First-principles data

* Ta5V5Ru2 (space group Pmma), 2 + 2 superlattice: DFT-HSE06 atomic volume 15.1 Å³/atom
* hexagonal Y<sub>10</sub>Sn<sub>3</sub>Sb<sub>3</sub> (space group P-62m, hexagonal), (0001)-oriented surface, terminated by half a plane of Y, with Y<sub>3</sub>Sb<sub>3</sub> beneath: DFT-r2SCAN WF 2.82 eV
* rhombohedral Bi<sub>2</sub>Te<sub>3</sub> (space group R3m, rhombohedral): DFT-HSE06 calculated E<sub>g</sub> 0.72 eV [measured: Bi2Te3 (trigonal, R-3m): band gap 0.13 eV]
* rhombohedral Nb<sub>2</sub>RuAl<sub>3</sub> (space group R-3m, rhombohedral): DFT-HSE06 frequency of the lowest Γ-point optical mode (negative values denote imaginary frequencies) 80.87 cm-1
* rhombohedral MgAlInSnO<sub>6</sub> (space group R3, rhombohedral): DFT-r2SCAN compression modulus 188 GPa
* monoclinic LiIn<sub>2</sub>GaI<sub>4</sub> (space group P2/m, monoclinic): r2SCAN with spin–orbit coupling spin-orbit-induced spin splitting in the valence band 0.00 meV, valence-band spin-splitting strength α<sub>v</sub> 0.00 eV Å, spin splitting of the conduction band 0.00 meV, coefficient α of the linear-in-k spin splitting in the conduction band 0.00 eV Å
* Pb4SeBr6 (space group Imm2), electrons: r2SCAN with spin–orbit coupling absolute Seebeck coefficient S(T = 300 K) at doping level N = 1e+18 cm⁻³ -441 uV/K, absolute Seebeck coefficient S(T = 300 K) at doping level N = 1e+21 cm⁻³ -31 uV/K
* orthorhombic C<sub>8</sub>H<sub>6</sub>CdCl<sub>2</sub>N<sub>4</sub> (space group Cmcm, orthorhombic), electrons as charge carriers: HSE06 with spin–orbit coupling (PF/τ)_max (300 K) 7.5 ×10¹⁰ W/(m K² s), (PF/τ)_max (600 K) 11 ×10¹⁰ W/(m K² s), (PF/τ)_max (900 K) 13 ×10¹⁰ W/(m K² s)
* orthorhombic Cd<sub>2</sub>SbAs (space group Pca2<sub>1</sub>, orthorhombic), temperature: 600, carriers: electrons, doping: 19: AMSET, without screening, in r2SCAN with spin-orbit coupling n-type Seebeck coefficient S (10¹⁹ cm⁻³, 600 K, AMSET) -337 uV/K
* orthorhombic Ti<sub>3</sub>CO<sub>2</sub> (space group Fddd, orthorhombic): DFT-r2SCAN ρ<sub>calc</sub> 5.23 g/cc, energy relative to competing phases 51 meV/atom, cohesive energy 6.75 eV per atom, total DOS at the Fermi energy 0.40 per eV per atom
* Hg4ZnSe2Te3 (space group R3m): DFT-r2SCAN (remark: without LO-TO splitting) highest phonon wavenumber at q = 0 (without LO–TO splitting) 180 cm-1
* monoclinic ZrNbRu<sub>2</sub>Si<sub>2</sub> (space group Pm, monoclinic): DFT-r2SCAN atomic volume 15.3 Å³/atom
* trigonal Tl<sub>2</sub>TcCl<sub>6</sub> (space group P-3m1, trigonal): DFT-HSE06 calculated E<sub>g</sub> 2.82 eV
* monoclinic Dy<sub>4</sub>BIBr<sub>4</sub> (space group C2/m, monoclinic): r2SCAN+rVV10 R(450 nm) 20 %, R(550 nm) 25 %, R(633 nm) 22 %, R(650 nm) 22 %
* Al<sub>0.6</sub>Si<sub>0.4</sub>O<sub>1.7</sub> in contact with GaN: r2SCAN with hybrid band edges (remark: a learned potential made the glass; this method failed a lab check: barrier for electrons) conduction band offset (insulator minus the semiconductor) 3.38 eV
* rhombohedral SnGe<sub>3</sub> (space group R3m, rhombohedral): DFT-r2SCAN atomic volume 25.9 Å³/atom
* tetragonal TaAl<sub>3</sub> (space group I4/mmm, tetragonal): DFT-r2SCAN interband part of Im ε(ω) at a photon energy of 0.5 eV 47, interband part of Im ε(ω) at a photon energy of 0.75 eV 38, interband part of Im ε(ω) at a photon energy of 1 eV 37, interband part of Im ε(ω) at a photon energy of 1.25 eV 35, interband part of Im ε(ω) at a photon energy of 1.5 eV 28, interband part of Im ε(ω) at a photon energy of 2 eV 22
* AgSnO₅As (space group #15): DFT-r2SCAN average on-site IFC (Ag) 67 N/m, average on-site IFC (Sn) 411 N/m, average on-site IFC (As) 746 N/m, average on-site IFC (O) 251 N/m
* amorphous La<sub>0.58</sub>Sr<sub>0.42</sub>O<sub>1.29</sub>: r2SCAN+rVV10 (remark: a learned potential made the glass) specific heat capacity in the harmonic approximation at 100 K 0.199 J/g·K, specific heat capacity in the harmonic approximation at 150 K 0.271 J/g·K, specific heat capacity in the harmonic approximation at 200 K 0.316 J/g·K, specific heat capacity in the harmonic approximation at 250 K 0.344 J/g·K, specific heat capacity in the harmonic approximation at room temperature 0.362 J/g·K, specific heat capacity in the harmonic approximation at 400 K 0.383 J/g·K
* Ho3ReB7 (space group Cmcm): DFT-r2SCAN atomic volume 11.7 Å³/atom
* PbUS3 (space group Pnma): r2SCAN+rVV10 occupation n_6s per Pb atom 1.9, DOS-weighted average of E − E<sub>F</sub> over occupied Pb 6s states -7.87 eV, occupation n_6p per Pb atom 1.5, occupation n_6d per U atom 2.3, occupation n_5f per U atom 2.9, DOS-weighted average of E − E<sub>F</sub> over occupied U 5f states -1.26 eV
* rutile SnO<sub>2</sub>, pair made of Ga at the Sn position and Ga at the Sn position: DFT-r2SCAN energy of the lowest-lying structure found with net charge -2 and pair distance 4.76 Å, referenced to the closest pair -0.15 eV
* cubic Ba<sub>2</sub>PtNiO<sub>6</sub> (space group Fm-3m, cubic): DFT-PBEsol DOS near E<sub>F</sub> (about ±0.2 eV) 0.771 states/eV per atom, spin polarization ratio near the Fermi energy -71.97 %, max. atomic spin moment m<sub>s</sub> 1.658 μB
* orthorhombic Pd<sub>4</sub>Al<sub>3</sub> (space group Immm, orthorhombic): DFT-HSE06 (remark: without LO-TO splitting) highest phonon wavenumber at q = 0 (without LO–TO splitting) 337 cm-1
* Sr2ZnZrS5 (space group Cmc21): DFT-r2SCAN G 30.1 GPa, elastic modulus 75.8 GPa, Poisson's ratio σ 0.26, ρ<sub>calc</sub> 3.96 g/cc, bulk modulus B 51.3 GPa, universal anisotropic index 0.54
* monoclinic CaAgAs (space group P2<sub>1</sub>/m, monoclinic): DFT-r2SCAN shortest Ag–As bond length 2.74 angstrom, shortest Ca–As bond length 2.97 angstrom
* Tc2MnB (space group Cmcm), (021) surface: DFT-r2SCAN E<sub>surf</sub> 2.50 J/m^2
* α-BiB<sub>3</sub>O<sub>6</sub> (space group C2, monoclinic): r2SCAN+D4 elastic modulus C<sub>33</sub> 136 GPa, elastic modulus C<sub>44</sub> 18.6 GPa, elastic modulus C<sub>66</sub> 76.1 GPa
* cubic Ba<sub>2</sub>AlAsO<sub>6</sub> (space group Fm-3m, cubic): HSEsol atomic volume 11.4 Å³/atom
* Mo3Os on BeTe(001): r2SCAN with HSE06 band edges (remark: this method failed its lab check) n-type Schottky barrier 2.39 eV, p-type Schottky barrier 0.02 eV
* monoclinic LaTi<sub>3</sub>O<sub>7</sub> (space group P2<sub>1</sub>/m, monoclinic): r2SCAN+U energy above the convex hull 12 meV/atom, ρ<sub>calc</sub> 4.96 g/cc
* monoclinic BaLaMnSnO<sub>6</sub> (space group Cm, monoclinic): r2SCAN with spin–orbit coupling MCA constant 0.81 MJ/m³, magnetocrystalline energy 0.68 meV per magnetic atom, anisotropy field B<sub>a</sub> 5.8 T, hardness parameter κ 2.89, theoretical (BH)_max 24 kJ/m³, spin magnetisation 0.35 T